First-principles data

open-framework Si (Si24), -0.8% uniaxial strain parallel to [010] | spline MEAM (force field) | softest optical mode frequency at q = 0 (negative if unstable): 67.58 cm-1
AlRu3La2 (space group #194) | DFT (r2SCAN) | ε′(633 nm): -1.7 | ε″(633 nm): 27
In5AuLa (space group #123) | r2SCAN+SOC | DOS within ~0.2 eV of EF: 0.379 states/eV per atom
Hf3CN2 (space group #189) | r2SCAN+D3(BJ)-ATM | volume per atom: 12 A^3/atom
Sc6As2Se3S (space group C2/m) | hybrid DFT (HSE06) | calculated bandgap: 0.0 eV
MgPbC2O6 (space group #148) | mBJ (remark: doubtful) | directionally averaged hole effective mass (harmonic mean): 3.247 m_0
CaBaGe2O6 (space group #225) | RPA@r2SCAN | E_form: -2.4 eV/atom
Ba2HFBr2 (space group #115) | vdW-DF2 | electron effective mass: 0.57 m_0
SmY3O6 (space group Ia-3), window: 120 400 | DFT (r2SCAN) | frequency of the most intense Raman mode in the 120–400 cm⁻¹ range: 378 cm-1 | scattering efficiency S of the strongest band at Raman shifts from 120 to 400 cm⁻¹: 115.4 10⁻⁹ per cm and steradian | total Raman dS/dΩ (non-LO modes, 120–400 cm⁻¹): 196.1 10⁻⁹ per cm and steradian | area of the dominant Raman band in the 120–400 cm⁻¹ window normalised to the whole-spectrum area: 51 % | highest zone-centre vibrational wavenumber excluding the longitudinal-optical (LO) shift: 588 cm-1
Ba3P2Se8 (space group #14) | r2SCAN+rVV10 | B/G: 2.13 | vl: 3.35 km s⁻¹ | vt: 1.80 km s⁻¹ | average elastic wave velocity vm: 2.01 km s⁻¹ | θD: 194 K | minimal lattice thermal conductivity (k_min): 0.41 W/(m K)
Al2Cs2Si3O10 (space group #43), conduction electrons | r2SCAN + spin-orbit coupling | thermoelectric power (TEP) at 600 K with doping of 1e+18 per cubic centimetre: -482 uV/K | thermoelectric power (TEP) at 600 K with doping of 1e+19 per cubic centimetre: -287 uV/K | thermoelectric power (TEP) at 600 K with doping of 1e+20 per cubic centimetre: -116 uV/K
Zn3CdO4 (space group #31), Zn interstitial | r2SCAN with HSE06 band edges (remark: further charges may be stable) | double donor level (2+/+) above Ev: 1.89 eV | double donor level (2+/+) below Ec: 0.09 eV | donor level (+/0) above Ev: 1.96 eV | donor level (+/0) below Ec: 0.02 eV
Al4GaAg8 (space group #38) | DFT (r2SCAN) | elastic stiffness constant C44: 27.8 GPa | elastic stiffness constant C55: 35.1 GPa | elastic stiffness constant C66: 39.3 GPa
Ge2MoO7 (space group #4) | r2SCAN+rVV10 | E_form: -1.9 eV/atom
InZn2NS2 (space group #44) | hybrid DFT (HSE06) | calculated bandgap: 2.0 eV
Ti2MoPd (space group Fm-3m) | DFT (r2SCAN) | plasma energy: 3.52 eV | RMS Fermi velocity: 4.10 ×10⁵ m/s | ρ0 × λ: 17.1 ×10⁻¹⁶ Ω m²
Ni2TiIn (space group P4/mmm) | DFT (r2SCAN) | C_abs/V of a small sphere in water (400–700 nm): 10 μm²/μm³ | C_abs/V of a small sphere in water (700–1350 nm): 5.7 μm²/μm³
Hf0.875Sn0.125O2 (space group P21/c), random alloy | DFT (r2SCAN) | mean first-shell distance R for Hf–O pairs: 2.15 Å | mean first-shell distance R for Sn–O pairs: 2.15 Å
ZrHfO4 (space group #7), complex of the Zr vacancy and a W dopant on a Hf site, ordered alloy phase | PBE0 (remark: the host may rearrange around W_Hf–v_Zr(+1); the host may rearrange around v_Zr(-1); v_Zr can rearrange into a lower defect; a level of W_Hf–v_Zr may be missing) | Eb for (W_Hf-V_Zr)[+] from W_Hf[2+] + V_Zr[−] (energy cost of separating the pair): 0.93 eV
Rh2P(110) [Fm-3m] on Cu3TaSe4(110) [P-43m] | r2SCAN+rVV10 | shortest nearest-neighbor distance across the interface: 2.26 Å | dipole potential step across the interface: 0.480 eV
BN(110) [F-43m] on CdZnTe2(100) [P-4m2] [zincblende (110)] | r2SCAN+rVV10 | work of interfacial separation: 0.28 J m⁻² | shortest nearest-neighbor distance across the interface: 2.65 Å | dipole potential step across the interface: 0.40 eV
Mg2ScSbO6 (space group R3) | DFT (r2SCAN) | calculated lowest direct bandgap: 4.74 eV | calculated band gap including spin-orbit coupling: 4.64 eV
ScRuGa5 (space group P4/mmm) | DFT (r2SCAN) | worst-axis ρ0λ: 17.3 ×10⁻¹⁶ Ω m²
In5GaAs2Bi4 (space group C2) | rVV10 (remark: doubtful: it includes the strain energy of another functional's geometry) | E_form: 0.0 eV/atom